Simulation summary

Formula	Symmetry	System	Functional	Remark	Result	expt.
PmPdSbO6	P-31c	-	HSE06	4f levels left out	computed least direct gap 3.61 eV; computed band gap with spin-orbit coupling 3.60 eV; computed least direct gap with spin-orbit coupling 3.61 eV	-
TlZn(SO4)Cl	No. 14	-	r2SCAN	-	field gradient Vzz (S) -2.58 ×10²¹ V/m²; field gradient's asymmetry (S) 0.58; quadrupole coupling size (S) 4.32 MHz; highest NQR line (S) 2.28 MHz; field gradient Vzz (Cl) 11.4 ×10²¹ V/m²; field gradient's asymmetry (Cl) 0.03	-
CoRu5Sn6	C2/m	-1.2% biaxial strain in the (001) plane	PBEsol	doubtful	net magnetic moment 0.16 μB per atom	-
Ca2CuZn6	No. 164	-	r2SCAN	-	interband ε2 (0.5 eV) 121; interband ε2 (0.75 eV) 74; interband ε2 (1 eV) 49; interband ε2 (1.25 eV) 40; interband ε2 (1.5 eV) 28; interband ε2 (2 eV) 12	-
Fe2OsBr8	No. 12	-	r2SCAN+U+rVV10	-	effective density of valence states at 300 K 3.7e+20 per cm³; distance to the next valence band of its spin 0.43 eV; distance to the valence top of the other spin 0.36 eV	-
La14ScAl	No. 123	-	r2SCAN	-	mean Bader charge (La) 0.10 e; mean Bader charge (Sc) 0.16 e; mean Bader charge (Al) -1.53 e	-
LiRhSe2	No. 164	-	r2SCAN shifted to the HSE06 gap	-	computed onset above band gap 0.25 eV; onset of direct absorption at 10 per μm 1.77 eV; direct absorption at 589 nm 38 per μm; efficiency of an ideal solar cell 0.5 μm thick by direct absorption 24.8 %	-
Ti2Pd2AlSb	No. 122	hydrogen in an interstitial position	HSE06	-	transition level above valence band (+1/0) 0.75 eV; transition level below conduction band (+1/0) 0.11 eV; transition level above valence band (0/-1) 0.85 eV; transition level below conduction band (0/-1) 0.02 eV	-
Hf2Ni6B	No. 225	-	r2SCAN	-	volume 12.0 Å³ per atom	-
V2FeB2	Immm	-	r2SCAN	-	permittivity at 633 nm (ε1) 1.3; permittivity at 633 nm (ε2) 23	-
ZnSe	F-43m	W migration by the interstitial mechanism, zinc-blende, charge +3, unpaired electrons: 3	r2SCAN	-	migration barrier (in all three dimensions) 1.39 eV	-
In4Se3S2	No. 12	-	r2SCAN+rVV10	-	electrons per atom (filled shells, In 5s) 1.2; band centre from the Fermi level (filled shells, In 5s) -5.62 eV; electrons per atom (filled shells, In 5p) 1.5; electrons per atom (filled shells, Se 4p) 4.5; band centre from the Fermi level (filled shells, Se 4p) -3.75 eV; electrons per atom (filled shells, S 3p) 4.6	-
Th3N4 (trithorium tetranitride)	No. 166	-	rVV10	-	formation energy -1.71 eV per atom	formation enthalpy = -1298 kJ/mol, or -1.9218 eV/atom (298 K)
TiSnO3	P21/m	N on O's site, site 2e at 0.31 0.25 0.39	r2SCAN+rVV10 with HSE06 band edges	further charges may be stable	transition level below conduction band (+3/+2) 3.00 eV; transition level above valence band (+2/+1) 0.23 eV; transition level below conduction band (+2/+1) 2.85 eV; transition level above valence band (+1/-1) 0.74 eV; transition level below conduction band (+1/-1) 2.35 eV	-
Sr2ZnS3	No. 62	nitrogen replacing sulfur, direct coordinates 0.01 0.25 0.4, Wyckoff symbol 4c	HSE06	-	transition level above valence band (+3/+2) 0.20 eV; transition level below conduction band (+3/+2) 3.18 eV; transition level above valence band (0/-1) 1.31 eV; transition level below conduction band (0/-1) 2.07 eV	-
Hf2TeS6	No. 12	chlorine replacing sulfur, site multiplicity 4, Wyckoff letter i, coordinates 0.49, 0, 0.74	r2SCAN+rVV10 with HSE06 band edges	-	zero phonon line (hole capture at charge -1) 1.21 eV; relaxation energy (hole capture at charge -1) 0.68 eV; mean phonon energy (hole capture at charge -1) 19 meV; lower bound on the Huang Rhys factor (hole capture at charge -1) 35.4; classical barrier to nonradiative capture (hole capture at charge -1) 0.11 eV; emission peak if radiative (hole capture at charge -1) 0.54 eV	-
Ba2LaYSe4	No. 10	-	r2SCAN+rVV10	-	formation energy -2.25 eV per atom	-
Pd5AuSb	No. 123	-	r2SCAN	-	bulk modulus 155 GPa	-
zinc-blende GaAs	F-43m	O on As's site next to interstitial H	HSE06	the host may rearrange around O_As(-1)	binding energy (positive if they attract) (Fermi level at the conduction band's bottom) 1.15 eV	-
Ge/AlGaAs (Al fraction 0.375) interface, strained to Ge (110)	-	-	HSE06 + SOC	-	hole barrier from the first layer into the second 0.839 eV; computed first layer's gap 0.716 eV; computed second layer's gap 1.813 eV	-
BaCaPdSi3	Fmmm	-	r2SCAN	-	interband ε2 (0.5 eV) 40; interband ε2 (0.75 eV) 26; interband ε2 (1 eV) 14; interband ε2 (1.25 eV) 11; interband ε2 (1.5 eV) 13; interband ε2 (2 eV) 8.7	-
LiCa3P2H	No. 62	-	r2SCAN	-	distance to the next valence band 0.00 eV	-
MgPd5Ag2	I4/mmm	-	LDA	-	formation energy -0.26 eV per atom	-
Ca3PCl3 perovskite	-	for T = 600 K	r2SCAN+rVV10	-	frequency below which heat is carried in 100 nm grains (50%) 118 cm-1; frequency below which heat is carried in 100 nm grains (90%) 236 cm-1	-